Computed values

tetragonal Ti4Rh5In (P4/mmm) by r2SCAN meta-GGA -> plasma frequency 3.82 eV, rms Fermi velocity 2.89 ×10⁵ m/s, resistivity times mean free path 11.2 ×10⁻¹⁶ Ω m², lowest plasma frequency 3.35 eV, highest plasma frequency 4.62 eV, resistivity times mean free path along best axis 9.00 ×10⁻¹⁶ Ω m²
orthorhombic Zr8Ni3Au (C222) by r2SCAN meta-GGA -> plasma frequency 2.46 eV, rms Fermi velocity 2.21 ×10⁵ m/s, resistivity times mean free path 19.5 ×10⁻¹⁶ Ω m², lowest plasma frequency 2.25 eV, highest plasma frequency 2.76 eV, resistivity times mean free path along best axis 15.2 ×10⁻¹⁶ Ω m²
hexagonal MoRuP2 (P6_3/mmc) by r2SCAN meta-GGA -> plasma frequency 2.76 eV, rms Fermi velocity 3.22 ×10⁵ m/s, resistivity times mean free path 23.9 ×10⁻¹⁶ Ω m², lowest plasma frequency 2.49 eV, highest plasma frequency 2.88 eV, resistivity times mean free path along best axis 22.0 ×10⁻¹⁶ Ω m²
hexagonal Zr5CdPb3 (P6_3/mcm) by r2SCAN meta-GGA -> plasma frequency 2.61 eV, rms Fermi velocity 3.06 ×10⁵ m/s, resistivity times mean free path 23.5 ×10⁻¹⁶ Ω m², lowest plasma frequency 1.72 eV, highest plasma frequency 3.81 eV, resistivity times mean free path along best axis 11.8 ×10⁻¹⁶ Ω m²